Calculated properties

Compound	Symmetry	Case	Theory	Remark	Result
SnTiY	P4/nmm, no. 129	with the lattice vectors of YTiGe	PBEsol	-	out-of-plane (c-axis) ρλ product 41.51 10⁻¹⁶ Ω m²
AlB2-type titanium diboride	P6/mmm, no. 191	biaxial ε_∥ = -1.5%, (0001) plane	RPBE	-	out-of-plane (c-axis) ρλ product 26.59 10⁻¹⁶ Ω m²; E(ε) − E(0) 8.307 meV per atom; mean in-plane stress σ_∥ (positive = tensile) -10.32 GPa
MoRu5	P-6m2	-	r²SCAN	-	out-of-plane (c-axis) ρλ product 5.809 10⁻¹⁶ Ω m²
AlB2-type zirconium diboride	P6/mmm, no. 191	-	r²SCAN	-	out-of-plane (c-axis) ρλ product 24.95 10⁻¹⁶ Ω m²
B2 RuZr	-	biaxial ε_∥ = +1.5%, (001) plane	r²SCAN	-	out-of-plane (c-axis) ρλ product 17.98 10⁻¹⁶ Ω m²; E(ε) − E(0) 9.224 meV per atom; mean in-plane stress σ_∥ (positive = tensile) 5.695 GPa
dihafnium silicide (Hf2Si)	I4/mcm, no. 140	-	PBEsol	-	out-of-plane (c-axis) ρλ product 11.02 10⁻¹⁶ Ω m²
IrO2	P42/mnm	at 1.5 GPa	PBEsol	-	out-of-plane (c-axis) ρλ product 15.46 10⁻¹⁶ Ω m²
Al4CuTi	I4/mmm, no. 139	-	r²SCAN	-	out-of-plane (c-axis) ρλ product 7.083 10⁻¹⁶ Ω m²
Al3Cu2	P-3m1, no. 164	biaxial ε_∥ = +2%, (0001) plane	PBEsol	-	out-of-plane (c-axis) ρλ product 15.04 10⁻¹⁶ Ω m²; E(ε) − E(0) 9.183 meV per atom; mean in-plane stress σ_∥ (positive = tensile) 4.679 GPa
D022 Ga3Ta	-	-	PBEsol	-	out-of-plane (c-axis) ρλ product 31.63 10⁻¹⁶ Ω m²
beryllium (Be)	P63/mmc, no. 194	-	PBE	-	out-of-plane (c-axis) ρλ product 24.88 10⁻¹⁶ Ω m²
LiPt	P-6m2	-	PBEsol	-	out-of-plane (c-axis) ρλ product 29.21 10⁻¹⁶ Ω m²
NRuW	P4/nmm, no. 129	-	PBEsol	-	out-of-plane (c-axis) ρλ product 16.22 10⁻¹⁶ Ω m²
C2Re	P63/mmc, no. 194	-	r²SCAN	-	out-of-plane (c-axis) ρλ product 5.925 10⁻¹⁶ Ω m²
cubic antiperovskite CMgNi3	-	biaxial ε_∥ = +2%, (001) plane	PBEsol	-	out-of-plane (c-axis) ρλ product 11.75 10⁻¹⁶ Ω m²; E(ε) − E(0) 9.825 meV per atom; mean in-plane stress σ_∥ (positive = tensile) 7.119 GPa
AsSiW	P4/nmm, no. 129	-	r²SCAN	-	out-of-plane (c-axis) ρλ product 16.79 10⁻¹⁶ Ω m²
titanium aluminide (TiAl)	P4/mmm, no. 123	SL with (m, n) = (3, 3)	PBEsol	-	out-of-plane (c-axis) ρλ product 15.07 10⁻¹⁶ Ω m²
rock-salt TiC	Fm-3m	+1.6% biaxial strain in the (001) plane, other dimensions held	optB88-vdW	-	out-of-plane (c-axis) ρλ product 25.63 10⁻¹⁶ Ω m²
CuSn3	P4/mmm, no. 123	-	PBEsol	-	out-of-plane (c-axis) ρλ product 8.427 10⁻¹⁶ Ω m²
titanium phosphide (TiP)	P63/mmc, no. 194	-	PBEsol	-	out-of-plane (c-axis) ρλ product 8.368 10⁻¹⁶ Ω m²
BInP2	R-3m, no. 166	-	PBEsol	doubtful	out-of-plane (c-axis) ρλ product 6.488 10⁻¹⁶ Ω m²
Au2CuIn	P-6m2, no. 187	-	r²SCAN	-	out-of-plane (c-axis) ρλ product 12.36 10⁻¹⁶ Ω m²
L10 CuNi	-	-	r²SCAN	-	out-of-plane (c-axis) ρλ product 8.816 10⁻¹⁶ Ω m²
β-lithium aluminide	-	-3% [111] uniaxial strain	PW91	-	out-of-plane (c-axis) ρλ product 57.50 10⁻¹⁶ Ω m²; E(ε) − E(0) 5.405 meV per atom; σ_uniaxial (tensile > 0) -3.912 GPa